Task: estimate the r2SCAN result for Sc2Ga3 (Fdd2).
Answer: single-crystal elastic constant C11 167 GPa, single-crystal elastic constant C12 52.0 GPa, single-crystal elastic constant C13 44.2 GPa, single-crystal elastic constant C22 156 GPa, single-crystal elastic constant C23 60.5 GPa and single-crystal elastic constant C33 163 GPa

Task: estimate the r2SCAN result for AuAlBi (P4/nmm).
Answer: perceptual lightness L* 85, colour parameter a* 4, CIELAB b* -2 and CIELAB chroma C* 5

Q: What does r2SCAN give for D019 CrCo3 (P63/mmc)?
A: The site-resolved magnetic moment (Cr) is -2.78 μ_B and the site-resolved magnetic moment (Co) is 1.54 μ_B.

Task: estimate the r2SCAN result for a (021)-oriented surface of FeTaO4 (Cm).
Answer: surface energy 0.8 J m-2

Task: estimate the r2SCAN result for a (101)-oriented surface of MgCuSb (Pnma).
Answer: surface energy 0.6 J m-2

Q: What does LDA give for TaFeIrAl (F-43m) (remark: without LO-TO splitting)?
A: The highest-frequency Γ mode without LO–TO splitting is 309 cm⁻¹.

Q: What does HSE06 + SOC give for HfTi2Ni3PdAs4 (Pm)?
A: The thermoelectric power of the undoped crystal at room temperature is -13 uV/K, the thermoelectric power of the undoped crystal at 600 K is -14 uV/K and the thermoelectric power of the undoped crystal at 900 K is -9 uV/K.

Q: What does r2SCAN give for gold replacing nickel (13-fold site) in Fe3Co4Pt3Ni2 (Pm) (1 in every 6 substituted)?
A: The lattice parameter a is 6.470 Å, the unit-cell parameter b is 2.811 Å, the cell parameter along the c axis is 8.454 Å, the average nearest-neighbor distance at the 13-coordinate dopant site is 2.721 Å and the atomic volume change ΔΩ/Ω_0 is 1.764 %.

Task: estimate the r2SCAN+U result for Ni3AlO6 (P-3m1).
Answer: N(E_F) 0.19 per eV per atom

Q: What does r2SCAN with HSE06 band edges give for antisite titanium on the magnesium sublattice in lithium niobate-type MgTiO3?
A: The FWHM at room temperature of the luminescence from hole capture by a centre of charge +1 is 0.57 eV.

Q: What does r2SCAN give for a (101)-oriented surface of Lu12BiSb3O28 (C2/m)?
A: The surface energy is 1.0 J m-2.

Q: What does r2SCAN give for Ti5Ru6Zn (Immm)?
A: The single-crystal elastic constant C11 is 359 GPa, the single-crystal elastic constant C12 is 141 GPa, the single-crystal elastic constant C13 is 177 GPa, the single-crystal elastic constant C22 is 397 GPa, the single-crystal elastic constant C23 is 142 GPa and the single-crystal elastic constant C33 is 359 GPa.

Task: estimate the r2SCAN result for SnGe (F-43m).
Answer: bulk modulus divided by modulus of rigidity 1.50, P-wave velocity V_P 4.32 km/s, transverse sound velocity 2.56 km/s, average sound velocity 2.84 km/s, Debye temperature 276 K and κ_min 0.56 W/(m K)

Q: What does r2SCAN give for Y3ScSi2C (Immm)?
A: The imaginary part of the interband dielectric function at 0.5 eV is 20, the imaginary part of the interband dielectric function at 0.75 eV is 20, the imaginary part of the interband dielectric function at 1 eV is 20, the imaginary part of the interband dielectric function at 1.25 eV is 16, the imaginary part of the interband dielectric function at 1.5 eV is 15 and the imaginary part of the interband dielectric function at 2 eV is 20.

Task: estimate the r2SCAN result for KLi6RhO6 (R-3m).
Answer: N(E_F) 0.20 per eV per atom

Task: estimate the rVV10 result for a sheet of Mg2Ga2S5 (P-3m1) (1 layer).
Answer: cleavage energy E_cl 0.3 J m-2

Task: estimate the r2SCAN result for ZrCuGa (P63/mmc).
Answer: shear modulus 73.4 GPa, E-modulus 186 GPa, Poisson's ratio 0.26, volumetric mass density 7.55 g cm⁻³, bulk modulus B 130 GPa and universal anisotropy index A^U 0.36

Q: What does HSE06 give for LiWO3 (C2/m)?
A: The calculated energy band gap is 2.2 eV.

Q: What does PBEsol give for Ba2RuRhGe2 (P-4m2) (uniaxial ε_[100] = +1%, ε_⊥ = 0) (remark: without LO-TO splitting)?
A: The highest-frequency Γ mode without LO–TO splitting is 255 cm⁻¹.

Task: estimate the r2SCAN result for tin replacing palladium (next to 6 Al and 7 Pd) in Pd5Al3 (Pbam) (1 in every 20 substituted).
Answer: ΔE_sub 2.2 eV

Q: What does MS1 give for K3MgCdBiO6 (C2)?
A: The electron effective mass m* is 0.43 m_e.

Task: estimate the r2SCAN + SOC result for positive charge carriers (holes) in Al2SbP (I-42d).
Answer: maximum S²σ/τ at room temperature 11 ×10¹⁰ W/(m K² s), maximum S²σ/τ at 600 K 37 ×10¹⁰ W/(m K² s) and maximum S²σ/τ at 900 K 64 ×10¹⁰ W/(m K² s)

Task: estimate the r2SCAN result for LaMn6GaGe5 (Amm2).
Answer: volume scaling exponent of the magnetic moment 0.96 and bulk modulus B 69.3 GPa

Q: What does r2SCAN give for MnGa2Ge (P42/mnm)?
A: The shear modulus is 64 GPa and the E-modulus is 152 GPa.